First-principles data

We ran constrained RPA (on r2SCAN's bands without spin) on trigonal MgTiSeCl₃ (space group P3m1, No. 156) (bands: r2scan) and found that its repulsion U in the frontier d bands by constrained RPA is 2.9 eV, its Hund's coupling J in the frontier d bands by constrained RPA is 0.34 eV, its ratio U/W of the frontier d bands by constrained RPA is 2.08 and its ratio of the cost of moving an electron between two ions to its orbitals' spread by hopping is 1.26.
We ran constrained RPA (on PBEsol's bands without spin) on TiOF (space group P4/mmm) and found that its repulsion U in the frontier d bands by constrained RPA is 5.2 eV, its Hund's coupling J in the frontier d bands by constrained RPA is 0.44 eV, its ratio U/W of the frontier d bands by constrained RPA is 0.69 and its ratio of the cost of moving an electron between two ions to its orbitals' spread by hopping is 1.11.
We ran constrained RPA (on PBEsol's bands without spin) on beta-potassium tetrafluoroargentate(II) and found that its repulsion U in the frontier d bands by constrained RPA is 2.7 eV, its ratio U/W of the frontier d bands by constrained RPA is 5.56 and its ratio of the cost of moving an electron between two ions to its orbitals' spread by hopping is 5.67.